Simulation summary

Calculations on Al at an interstitial site (Al_i) in MgGa2GeN4 (space group I-42m) with r2SCAN (remark: with one Ge atom pushed out of its site, with the framework broken) yield an Al binding energy (one added atom) of -5.23 eV.